{"compound": "AgSbSe2F6", "space_group": "C2/c", "method": "r2SCAN", "cell volume [Å³]": 2189, "number of atoms in the cell": 120, "volume per atom [Å³]": 18.24}
{"compound": "CaMn(CO3)2", "space_group": "R-3", "method": "r2SCAN+rVV10", "cell volume (hexagonal axes) [Å³]": 330.9, "number of formula units Z": 3}
{"compound": "BiNbSbSe6", "space_group": "P-1, triclinic", "method": "r2SCAN", "cell volume [Å³]": 493.2, "number of formula units Z": 2}
{"compound": "RuNiMgGa", "space_group": "F-43m, cubic", "method": "r2SCAN", "cell volume [Å³]": 211.6, "number of atoms in the cell": 16}
{"compound": "NaAsTe2", "space_group": "R3m, rhombohedral", "method": "PET-MAD-S 1.6+D3(BJ) (machine-learned potential)", "cell volume (hexagonal axes) [Å³]": 338.0, "number of atoms in the cell": 12}
{"compound": "K4NiSb2S8", "space_group": "P-1", "method": "HSE06", "cell volume [Å³]": 447.7, "number of formula units Z": 1}
{"compound": "PdFeCoNi", "space_group": "Pmmm, orthorhombic", "method": "MACE-MPA-0 (machine-learned potential)", "cell volume (4 atoms) [Å³]": 50.11}
{"compound": "MoRuHg", "space_group": "I4mm, tetragonal", "method": "PBEsol", "cell volume [Å³]": 97.93, "number of atoms in the cell": 6, "volume per atom [Å³]": 16.32}